At the vdW-DF2 level, CsKRb2Mg4P4 in I4mm (remark: doubtful) shows a direction-averaged hole mass mh (harmonic mean) of 0.820 m_e.